Computed values

Calculations on Ba4SrCdN2Bi2 [Cmmm, #65] with DFT-PBEsol yield a volume of the unit cell of 594.4 Å³ and a number of atoms in the cell of 20. Calculations on SrMg5P4 [P-3m1, #164] with DFT-PBEsol yield a volume of the unit cell of 209.5 Å³ and a number of formula units Z of 1. With DFT (r2SCAN), we obtain for Sc3CuAu2Zn3 [P-62m, #189] a volume of the unit cell of 156.6 Å³ and a number of formula units Z of 1. With HSE06+D3(BJ), we obtain for CuC2N3 [Cmcm, #63] a volume of the unit cell (24 atoms) of 326.3 Å³. Calculations on Cs2BaPbCl6 [P4/mmm, #123] with DFT-PBE yield a volume of the unit cell of 409.4 Å³ and a number of atoms in the cell of 10. With DFT (r2SCAN), we obtain for Sc2AsS [R-3m, #166] a volume of the unit cell (hexagonal axes, Z = 3) of 229.6 Å³. With r2SCAN+rVV10, we obtain for NiAs-type PdTe a volume of the unit cell of 85.96 Å³ and a number of atoms in the cell of 4. Calculations on CaCdOTe [P63mc, #186] with DFT-PBEsol yield a volume of the unit cell of 184.5 Å³ and a number of formula units Z of 2. Calculations on BiP3 [R3] with DFT (r2SCAN) yield a volume of the unit cell (hexagonal axes) of 293.1 Å³ and a number of formula units Z of 3. Calculations on Fe2SiSe4 [Pnma, #62] with DFT (r2SCAN) yield a volume of the unit cell of 596.1 Å³ and a number of atoms in the cell of 28. Calculations on CsNO3 [P31] with B3LYP yield a volume of the unit cell of 865.4 Å³, a number of atoms in the cell of 45 and a volume per atom of 19.23 Å³. With TPSS, we obtain for β-KBiS2 a volume of the unit cell (hexagonal axes) of 332.8 Å³ and a number of atoms in the cell of 12. Calculations on Cs2AgNbTe4 [C2, #5] with r2SCAN+rVV10 yield a volume of the unit cell (Z = 2) of 641.4 Å³ and a volume per atom of 40.09 Å³. With MACE-MPA-0 (machine-learned potential), we obtain for Ag3Cu3Sn2 [P-6m2] a volume of the unit cell of 136.6 Å³ and a number of atoms in the cell of 8. Calculations on Gd2Ni3Ge5 [Ibam] with PBE+U yield a volume of the unit cell (40 atoms) of 676.4 Å³. Calculations on Ba4PtZn3 [Pmm2] with DFT (r2SCAN) yield a volume of the unit cell of 272.3 Å³ and a number of formula units Z of 1. Calculations on MnCu [Pnma, #62] with DFT (r2SCAN) yield a volume of the unit cell (8 atoms) of 103.3 Å³. Calculations on NbIr3 [Pm-3m] with DFT (LDA) yield a volume of the unit cell of 57.60 Å³ and a number of formula units Z of 1. Calculations on Rh5Cu [P4/mmm, #123] with SevenNet-0 (machine-learned potential) yield a volume of the unit cell (6 atoms) of 83.88 Å³. With HISS, we obtain for Pb3SnS4 [C2/m] a volume of the unit cell (16 atoms) of 413.8 Å³ and a volume per atom of 25.86 Å³. Calculations on UPdGe [P-62m] with DFT (r2SCAN) yield a volume of the unit cell (9 atoms) of 181.2 Å³. With DFT-PBEsol, we obtain for ScPd6Si2 [P-62m, #189] a volume of the unit cell (9 atoms) of 131.0 Å³. Calculations on NaHF2 [R-3m, #166] with DFT-PBE yield a volume of the unit cell (hexagonal axes) of 150.0 Å³ and a number of atoms in the cell of 12. With DFT-PBEsol, we obtain for TiMnFeGa [P-43m, #215] a volume of the unit cell of 195.5 Å³ and a number of formula units Z of 4. With OFR2, we obtain for Pb3Bi2S6 [Cmcm, #63] a volume of the unit cell of 1123 Å³ and a number of atoms in the cell of 44. With r2SCAN+U, we obtain for BiMnO3 [C2/c] a volume of the unit cell (Z = 8) of 499.6 Å³ and a volume per atom of 12.49 Å³. Calculations on Na2TaNbO6 [Pm, #6] with MACE-MPA-0+D3(BJ) (machine-learned potential) (remark: doubtful) yield a volume of the unit cell of 126.5 Å³, a number of formula units Z of 1 and a volume per atom of 12.65 Å³. With DFT-PBEsol, we obtain for La4Co2ZnCd2 [Pm] a volume of the unit cell (Z = 1) of 212.7 Å³. With PET-OMat-S (machine-learned potential), we obtain for FeRh5Ni2 [I4/mmm, #139] a volume of the unit cell (Z = 2) of 205.6 Å³. Calculations on K2Fe2AlGaH12 [C2, #5] with SevenNet-l3i5+D3(BJ) (machine-learned potential) (remark: doubtful: it relaxed to a cell whose proportions differ from the given one's by over 8%) yield a volume of the unit cell (36 atoms) of 367.4 Å³. With DFT (r2SCAN), we obtain for In2O3 [Pbcn] a volume of the unit cell of 248.3 Å³, a number of atoms in the cell of 20 and a volume per atom of 12.41 Å³. Calculations on Ga2NSb [P-4m2] with DFT-PBEsol yield a volume of the unit cell of 73.42 Å³, a number of atoms in the cell of 4 and a volume per atom of 18.36 Å³.